Simulation summary

## amorphous Si47C24H20N9 at 2.369 g/cm³
r2SCAN results
remark: a learned potential made the glass
static relative permittivity: 11.249